PBEsol gives LaO$_2$Rb (R-3m) a S(298.15 K) of 126.04 J/(mol K).